Computed values

r2SCAN meta-GGA gives Sc4Mg3Ag [P4/mmm] a formation energy per atom of -0.1 eV per atom.
r2SCAN meta-GGA predicts that orthorhombic Hf$_{3}$ZrNi$_{2}$ [Fmm2] has a formation energy per atom of -0.3 eV per atom.
r²SCAN+D4 predicts that Rb4SeTe [R-3m] has a formation energy per atom of -1.2 eV per atom.
r2SCAN meta-GGA gives triclinic Ca$_{12}$(SeO)(O$_{2}$)$_{5}$F$_{12}$ [P1] a formation energy per atom of -3.1 eV per atom.
r²SCAN+rVV10 predicts that tetragonal CsRb$_{2}$CuO$_{2}$ [I4/mmm] has a formation energy per atom of -1.1 eV per atom.
r2SCAN meta-GGA predicts that KBaLaScInN4 [P4/nmm] has a formation energy per atom of -0.7 eV per atom.
optB88-vdW gives tetragonal LuScAs$_{2}$O$_{8}$ [I$\bar{4}$] a formation energy per atom of -2.5 eV per atom.
r2SCAN meta-GGA gives orthorhombic Ca$_{5}$LaPd$_{6}$ [Cmmm] a formation energy per atom of -0.7 eV per atom.
r2SCAN meta-GGA gives orthorhombic YReFe [Imma] a formation energy per atom of -0.1 eV per atom.
BLYP gives HoCoO3 [Pnma] a formation energy per atom of -2.4 eV per atom.
SCAN gives hexagonal GeSSe [P6$_{3}$mc] (remark: doubtful: it includes the strain energy of another functional's geometry) a formation energy per atom of -0.2 eV per atom.
r²SCANh gives defect chalcopyrite CdGa$_{2}$Te$_{4}$ [I$\bar{4}$] a formation energy per atom of -0.5 eV per atom.